{"formula": "CsPd4Si4", "sg": "I4/m", "xc": "r2SCAN+rVV10", "minimum principal-axis plasma energy ħω_p,min [eV]": 2.79, "fraction of incident solar radiation absorbed by a flat surface [%]": 57, "negative of the ratio of the real to the imaginary part of the permittivity at 633 nm": 0.00, "reflectivity R(λ = 633 nm) [%]": 45, "visible light transmission (VLT) at 10 nm film thickness [%]": 22, "polarization contrast in reflectance at 633 nm [points]": 7}
{"formula": "Na7TlSe2", "sg": "I4/mmm", "xc": "r2SCAN+rVV10", "minimum principal-axis plasma energy ħω_p,min [eV]": 0.28, "fraction of incident solar radiation absorbed by a flat surface [%]": 61, "negative of the ratio of the real to the imaginary part of the permittivity at 633 nm": 0.00, "reflectivity R(λ = 633 nm) [%]": 23}
{"formula": "LiPbSb2", "sg": "P4/mmm", "xc": "r2SCAN+rVV10", "minimum principal-axis plasma energy ħω_p,min [eV]": 6.27, "fraction of incident solar radiation absorbed by a flat surface [%]": 14, "negative of the ratio of the real to the imaginary part of the permittivity at 300 nm": 1.44}
{"formula": "Ca2PdH5", "sg": "Immm", "case": "wavelength: 633, thickness: 10", "xc": "r2SCAN+rVV10", "minimum principal-axis plasma energy ħω_p,min [eV]": 0.38, "energy width ΔE of the transparent range above the lowest plasmon resonance [eV]": 0.36, "reflectivity R(λ = 633 nm) [%]": 43, "negative of the ratio of the real to the imaginary part of the permittivity at 633 nm": 0.00, "CIE L*": 71, "a* value": -5}
{"formula": "Cs3LiO", "sg": "P63/mcm", "xc": "r²SCAN", "minimum principal-axis plasma energy ħω_p,min [eV]": 2.13, "fraction of incident solar radiation absorbed by a flat surface [%]": 60, "visible light transmission (VLT) at 200 nm film thickness [%]": 13}
{"formula": "Ca2YS3", "sg": "P-3m1", "xc": "r²SCAN", "minimum principal-axis plasma energy ħω_p,min [eV]": 1.59, "fraction of incident solar radiation absorbed by a flat surface [%]": 58, "visible light transmission (VLT) at 200 nm film thickness [%]": 32}
{"formula": "SrZn2", "sg": "Imma", "case": "wavelength: 555, thickness: 10", "xc": "GGA-PBEsol", "minimum principal-axis plasma energy ħω_p,min [eV]": 3.52, "plasma frequency anisotropy ω_p,mid/ω_p,max along the principal axes": 0.92, "reflectivity R(λ = 555 nm) [%]": 66, "negative of the ratio of the real to the imaginary part of the permittivity at 555 nm": 0.68, "CIE L*": 85, "a* value": 0.00}
{"formula": "K5Bi4", "sg": "C2/m", "xc": "r2SCAN+rVV10", "minimum principal-axis plasma energy ħω_p,min [eV]": 0.52, "fraction of incident solar radiation absorbed by a flat surface [%]": 72, "negative of the ratio of the real to the imaginary part of the permittivity at 555 nm": 0.00, "reflectivity R(λ = 555 nm) [%]": 27, "visible light transmission (VLT) at 10 nm film thickness [%]": 51, "polarization contrast in reflectance at 555 nm [points]": 28}
{"formula": "RaBaCu4As4", "sg": "C2/m", "xc": "r²SCAN", "minimum principal-axis plasma energy ħω_p,min [eV]": 3.32, "fraction of incident solar radiation absorbed by a flat surface [%]": 49, "negative of the ratio of the real to the imaginary part of the permittivity at 555 nm": 0.00, "reflectivity R(λ = 555 nm) [%]": 28, "polarization contrast in reflectance at 555 nm [points]": 35}
{"formula": "Hf2Re", "sg": "I4/mmm", "case": "wavelength: 800, thickness: 10", "xc": "GGA-PBEsol", "minimum principal-axis plasma energy ħω_p,min [eV]": 4.15, "reflectivity R(λ = 800 nm) [%]": 45, "negative of the ratio of the real to the imaginary part of the permittivity at 800 nm": 0.00, "CIE L*": 76, "a* value": -2, "b* component in CIE L*a*b* color space": 0.00}
{"formula": "Lu4S5", "sg": "I4/m", "case": "wavelength: 633, thickness: 200", "xc": "GGA-PBEsol", "minimum principal-axis plasma energy ħω_p,min [eV]": 4.03, "plasma frequency anisotropy ω_p,mid/ω_p,max along the principal axes": 0.77, "energy width ΔE of the transparent range above the lowest plasmon resonance [eV]": 0.63, "reflectivity R(λ = 633 nm) [%]": 11, "negative of the ratio of the real to the imaginary part of the permittivity at 633 nm": 0.00, "CIE L*": 38}
{"formula": "Pt4Sn6Sb3Te3", "sg": "R3", "case": "wavelength: 633, thickness: 10", "xc": "r²SCAN", "minimum principal-axis plasma energy ħω_p,min [eV]": 1.60, "reflectivity R(λ = 633 nm) [%]": 56, "negative of the ratio of the real to the imaginary part of the permittivity at 633 nm": 0.00, "CIE L*": 79, "a* value": 1, "b* component in CIE L*a*b* color space": 1}
{"formula": "PtZnSn", "sg": "F-43m", "case": "wavelength: 633, thickness: 10", "xc": "r²SCAN", "minimum principal-axis plasma energy ħω_p,min [eV]": 8.10, "reflectivity R(λ = 633 nm) [%]": 85, "negative of the ratio of the real to the imaginary part of the permittivity at 633 nm": 3.08, "CIE L*": 88, "a* value": -1, "b* component in CIE L*a*b* color space": 39}
{"formula": "Mg5HgTl3Al", "sg": "P4mm", "case": "wavelength: 800, thickness: 10", "xc": "GGA-PBE", "minimum principal-axis plasma energy ħω_p,min [eV]": 7.73, "reflectivity R(λ = 800 nm) [%]": 90, "negative of the ratio of the real to the imaginary part of the permittivity at 800 nm": 3.27, "CIE L*": 92, "a* value": -2, "b* component in CIE L*a*b* color space": -2}
{"formula": "AgIr2S4", "sg": "Fd-3m", "case": "wavelength: 555, thickness: 200", "xc": "GGA-PBEsol", "minimum principal-axis plasma energy ħω_p,min [eV]": 2.14, "plasma frequency anisotropy ω_p,mid/ω_p,max along the principal axes": 1, "energy width ΔE of the transparent range above the lowest plasmon resonance [eV]": 0.00, "reflectivity R(λ = 555 nm) [%]": 33, "negative of the ratio of the real to the imaginary part of the permittivity at 555 nm": 0.00, "CIE L*": 65}
{"formula": "fluorite-type CuAl2", "sg": "Fm-3m", "xc": "r²SCAN", "minimum principal-axis plasma energy ħω_p,min [eV]": 8.18, "fraction of incident solar radiation absorbed by a flat surface [%]": 29, "negative of the ratio of the real to the imaginary part of the permittivity at 800 nm": 4.99, "reflectivity R(λ = 800 nm) [%]": 91, "visible light transmission (VLT) at 10 nm film thickness [%]": 45, "polarization contrast in reflectance at 800 nm [points]": 0}